{"formula": "FePb2TaO6", "sg": "Fm-3m", "xc": "PBE", "cell volume V (40 atoms) [Å³]": 528.1}
{"formula": "krypton", "sg": "P63/mmc", "xc": "HSE06+D3", "cell volume V (2 atoms) [Å³]": 111.2}